DFT results

formula; space group; system; functional; remark; result
KNa2Bi3; Pmmm, #47; -; r2SCAN+rVV10, for the best-conducting or the mean polarisation; -; energy ħω_pl of the lowest plasma resonance (highest-conductivity or mean polarisation) 3.69 eV
MgCu2-type SrAl2; Fd-3m; -; r2SCAN, for the best-conducting or the mean polarisation; -; energy ħω_pl of the lowest plasma resonance (highest-conductivity or mean polarisation) 12.53 eV
Hg2Cd; P6/mmm, #191; wavelength: 708, thickness: 10; r2SCAN, for the best-conducting or the mean polarisation; -; energy ħω_pl of the lowest plasma resonance (highest-conductivity or mean polarisation) 6.83 eV
ZnNiTe; F-43m, #216; -; r2SCAN+rVV10, for the best-conducting or the mean polarisation; -; energy ħω_pl of the lowest plasma resonance (highest-conductivity or mean polarisation) 17.16 eV
zinc acetylide; P-6m2, #187; -; r2SCAN+rVV10, for the best-conducting or the mean polarisation; -; energy ħω_pl of the lowest plasma resonance (highest-conductivity or mean polarisation) 8.08 eV
CaPtSb; Pnma, #62; -; r2SCAN, for the best-conducting or the mean polarisation; -; energy ħω_pl of the lowest plasma resonance (highest-conductivity or mean polarisation) 13.74 eV
YCuSb2; P4/nmm, #129; -; r2SCAN+rVV10, for the best-conducting or the mean polarisation; -; energy ħω_pl of the lowest plasma resonance (highest-conductivity or mean polarisation) 15.43 eV
LiCuAl2; Cmmm, #65; -; r2SCAN, for the best-conducting or the mean polarisation; above a zero of ε1 at 1.19 eV that is too damped to count; energy ħω_pl of the lowest plasma resonance (highest-conductivity or mean polarisation) 14.61 eV
LiMo6S8; R-3; wavelength: 555, thickness: 200; PBEsol, for the best-conducting or the mean polarisation; above a zero of ε1 at 0.87 eV that is too damped to count; energy ħω_pl of the lowest plasma resonance (highest-conductivity or mean polarisation) 21.80 eV
SrIn6; P4/nbm, #125; -; r2SCAN, for the best-conducting or the mean polarisation; -; energy ħω_pl of the lowest plasma resonance (highest-conductivity or mean polarisation) 10.97 eV
NaSc4Se5; I4/m, #87; -; r2SCAN+rVV10, for the best-conducting or the mean polarisation; -; energy ħω_pl of the lowest plasma resonance (highest-conductivity or mean polarisation) 1.98 eV
Pd3Sb; Fm-3m, #225; -; r2SCAN, for the best-conducting or the mean polarisation; -; energy ħω_pl of the lowest plasma resonance (highest-conductivity or mean polarisation) 17.20 eV
LuTa2B6; P6/mmm, #191; -; r2SCAN, for the best-conducting or the mean polarisation; -; energy ħω_pl of the lowest plasma resonance (highest-conductivity or mean polarisation) 22.42 eV
RbBaBiBr2; P4/nmm, #129; -; r2SCAN, for the best-conducting or the mean polarisation; -; energy ħω_pl of the lowest plasma resonance (highest-conductivity or mean polarisation) 2.18 eV
LiMgSn; P6_3/mmc, #194; -; r2SCAN+rVV10, for the best-conducting or the mean polarisation; -; energy ħω_pl of the lowest plasma resonance (highest-conductivity or mean polarisation) 12.38 eV
CaAu2; Imma, #74; -; r2SCAN, for the best-conducting or the mean polarisation; -; energy ħω_pl of the lowest plasma resonance (highest-conductivity or mean polarisation) 8.14 eV
KNaSn; P6_3/mmc, #194; wavelength: 1064, thickness: 10; PBEsol, for the best-conducting or the mean polarisation; -; energy ħω_pl of the lowest plasma resonance (highest-conductivity or mean polarisation) 9.01 eV
Li5Hg3; P6_3/mcm, #193; wavelength: 633, thickness: 10; PBEsol, for the best-conducting or the mean polarisation; -; energy ħω_pl of the lowest plasma resonance (highest-conductivity or mean polarisation) 6.62 eV
SrPd2Ge2; I4/mmm, #139; -; r2SCAN, for the best-conducting or the mean polarisation; -; energy ħω_pl of the lowest plasma resonance (highest-conductivity or mean polarisation) 14.12 eV
YNiSn; P-62m, #189; -; r2SCAN, for the best-conducting or the mean polarisation; -; energy ħω_pl of the lowest plasma resonance (highest-conductivity or mean polarisation) 14.37 eV
In4Sn; P3m1; wavelength: 633, thickness: 10; PBEsol, for the best-conducting or the mean polarisation; -; energy ħω_pl of the lowest plasma resonance (highest-conductivity or mean polarisation) 11.27 eV
MgAuAl; F-43m, #216; wavelength: 633, thickness: 10; PBE, for the best-conducting or the mean polarisation; -; energy ħω_pl of the lowest plasma resonance (highest-conductivity or mean polarisation) 2.62 eV
rhodium diarsenide; Pa-3, #205; wavelength: 800, thickness: 10; PBEsol, for the best-conducting or the mean polarisation; -; energy ħω_pl of the lowest plasma resonance (highest-conductivity or mean polarisation) 22.46 eV
BaPd2Ge2; I4/mmm, #139; -; r2SCAN, for the best-conducting or the mean polarisation; -; energy ħω_pl of the lowest plasma resonance (highest-conductivity or mean polarisation) 11.81 eV
CaGa7; Fm-3m, #225; wavelength: 633, thickness: 10; PBEsol, for the best-conducting or the mean polarisation; -; energy ħω_pl of the lowest plasma resonance (highest-conductivity or mean polarisation) 13.48 eV
Mg2GaB2; P6_3/mmc, #194; -; r2SCAN, for the best-conducting or the mean polarisation; -; energy ħω_pl of the lowest plasma resonance (highest-conductivity or mean polarisation) 16.57 eV
Sr2AlSiC6; P-6m2, #187; wavelength: 532, thickness: 10; PBEsol, for the best-conducting or the mean polarisation; -; energy ħω_pl of the lowest plasma resonance (highest-conductivity or mean polarisation) 7.91 eV
Na2Hg3PbBi4; P4/mmm, #123; -; r2SCAN+rVV10, for the best-conducting or the mean polarisation; -; energy ħω_pl of the lowest plasma resonance (highest-conductivity or mean polarisation) 5.33 eV
Mg2Ni3Ge; R-3m, #166; -; r2SCAN, for the best-conducting or the mean polarisation; above a zero of ε1 at 4.20 eV that is too damped to count; energy ħω_pl of the lowest plasma resonance (highest-conductivity or mean polarisation) 17.07 eV
KZn4SnAs2; R-3m, #166; wavelength: 633, thickness: 10; PBEsol, for the best-conducting or the mean polarisation; -; "energy ħω_pl of the lowest plasma resonance (highest-conductivity or mean polarisation) 12.60 eV; interband onset energy (interband ε₂ = 1, best-conducting or average polarisation) 0.40 eV"
Li2PbBi; Fm-3m; -; r2SCAN, for the best-conducting or the mean polarisation; -; energy ħω_pl of the lowest plasma resonance (highest-conductivity or mean polarisation) 3.94 eV
4Hb-tantalum disulfide; -; -; r2SCAN, for the best-conducting or the mean polarisation; -; energy ħω_pl of the lowest plasma resonance (highest-conductivity or mean polarisation) 22.33 eV